Calculated properties

CsK₂VF₆ [P2₁/c, monoclinic] | r2SCAN+U shifted to the HSE06 gap | photon energy at which the direct absorption coefficient reaches 1 μm⁻¹: 7.28 eV | computed absorption onset relative to the band gap: 3.57 eV | photon energy at which the direct absorption coefficient reaches 10 μm⁻¹: 7.62 eV | α_direct at λ = 589 nm: 0.00 per μm | η_max of an ideal 0.5 μm thick solar cell (direct transitions only): 0.0 %
Ba₂CuSn₂F₁₄ [C2/c, monoclinic] | r2SCAN shifted to the HSE06 gap | photon energy at which the direct absorption coefficient reaches 1 μm⁻¹: 7.02 eV | computed absorption onset relative to the band gap: 1.75 eV | photon energy at which the direct absorption coefficient reaches 10 μm⁻¹: 7.76 eV | α_direct at λ = 589 nm: 0.00 per μm | η_max of an ideal 0.5 μm thick solar cell (direct transitions only): 0.0 %
Li₆OCl₄ [R-3c, rhombohedral] | r2SCAN shifted to the HSE06 gap | photon energy at which the direct absorption coefficient reaches 1 μm⁻¹: 6.64 eV | computed absorption onset relative to the band gap: 0.88 eV | photon energy at which the direct absorption coefficient reaches 10 μm⁻¹: 7.55 eV | α_direct at λ = 589 nm: 0.00 per μm | η_max of an ideal 0.5 μm thick solar cell (direct transitions only): 0.0 %
CaPbSn₂Cl₈ [P-1, triclinic] | r2SCAN shifted to the HSE06 gap + SOC | photon energy at which the direct absorption coefficient reaches 1 μm⁻¹: 3.55 eV | computed absorption onset relative to the band gap: 0.01 eV | photon energy at which the direct absorption coefficient reaches 10 μm⁻¹: 3.67 eV | α_direct at λ = 589 nm: 0.00 per μm | η_max of an ideal 0.5 μm thick solar cell (direct transitions only): 1.1 %